{"formula": "Fm-3m BaO (100) on top of Fd-3m Si (111), fit 4", "xc": "r2SCAN+rVV10", "shortest interfacial contact distance [angstrom]": 1.64}